Computed values

Crystal & Space group & System & Functional & Peak τ-scaled power factor σS²/τ at 300 K [×10¹⁰ W/(m K² s)] & Peak τ-scaled power factor σS²/τ at 600 K [×10¹⁰ W/(m K² s)] & Peak τ-scaled power factor σS²/τ at 900 K [×10¹⁰ W/(m K² s)] \\
\hline
Ge(TeO$_{3}$)$_{2}$ & P2$_{1}$/c & holes in the valence band & r2SCAN + spin-orbit coupling & 8.6 & 13 & 14 \\